crystal & symmetry & method & V/N [Å³/atom] \\
\hline
SnMg$_4$Se$_5$ & R$\bar{3}$m, #166 & r²SCAN & 22 \\
Cd$_3$RhK & Cmmm, #65 & r²SCAN & 26 \\
YCBr & C2/m, #12 & r²SCAN+D4 & 22 \\
Sr3AuIn3 & C2/m & r²SCAN & 32 \\